Simulation summary

PZT 75/25 [I4mm], interstitial Pb by r²SCAN, against HSE06's band edges → donor CTL below the CB minimum 0.26 eV, depth ΔE of the deepest defect level from the closer of E_c and E_v 1.37 eV
As1 Ga1 S1 Si1 [R3m], H interstitial by r²SCAN+rVV10, against HSE06's band edges → donor CTL below the CB minimum 0.88 eV, acceptor transition level relative to the valence band maximum 0.82 eV, depth ΔE of the deepest defect level from the closer of E_c and E_v 0.82 eV, E_f(H_i⁺, E_F = E_VBM) 0.87 eV
Al1 B2 Ga1 O6 [C2/c], substitutional F impurity at the O site by r²SCAN, against HSE06's band edges → donor CTL below the CB minimum 1.89 eV, depth of the deepest F level 1.89 eV, acceptor transition level relative to the valence band maximum 4.23 eV
Cd1 Cu2 Ge1 S2 Te2 [C2], Mg interstitial by r²SCAN, against HSE06's band edges → donor CTL below the CB minimum 0.38 eV, depth ΔE of the deepest defect level from the closer of E_c and E_v 0.38 eV
Ga4SbAs3 [P-43m], interstitial Cl by r²SCAN+rVV10, against HSE06's band edges → donor CTL below the CB minimum 0.17 eV, acceptor transition level relative to the valence band maximum 0.66 eV, depth ΔE of the deepest defect level from the closer of E_c and E_v 0.17 eV
Ge1 O8 Ti3 [C222], substitutional vanadium impurity at the Ti site by r²SCAN, against HSE06's band edges → donor CTL below the CB minimum 1.55 eV, acceptor transition level relative to the valence band maximum 3.14 eV, depth ΔE of the deepest defect level from the closer of E_c and E_v 1.55 eV
MgSiO3 [Pbcn], interstitial Co by r²SCAN, against HSE06's band edges → donor CTL below the CB minimum 1.50 eV, acceptor transition level relative to the valence band maximum 5.13 eV, depth ΔE of the deepest defect level from the closer of E_c and E_v 2.75 eV
Ba2 Bi1 Er1 O6 [C2/m], substitutional Sn impurity at the Bi site by r²SCAN, against HSE06's band edges (remark: 4f levels left out) → donor CTL below the CB minimum 3.10 eV, acceptor transition level relative to the valence band maximum 0.98 eV, depth ΔE of the deepest defect level from the closer of E_c and E_v 0.98 eV
MgBeSn2P4 [I-4], Ga on Sn's site by r²SCAN, against HSE06's band edges → donor CTL below the CB minimum 1.79 eV, depth ΔE of the deepest defect level from the closer of E_c and E_v 0.16 eV, acceptor transition level relative to the valence band maximum 0.16 eV, classical carrier capture barrier ΔE_b 1.90 eV, E_peak of the acceptor emission 1.44 eV
Pb3O4 [P42/mbc], interstitial F by r²SCAN, against HSE06's band edges → donor CTL below the CB minimum 1.38 eV, acceptor transition level relative to the valence band maximum 0.71 eV, depth ΔE of the deepest defect level from the closer of E_c and E_v 0.71 eV